DFT results

Formula  Symmetry  Functional  ρλ along the worst axis [×10⁻¹⁶ Ω m²]  Spin polarization P of the electric current [%]
CuFeNi6  P-6m2, no. 187  r²SCAN  9.23  68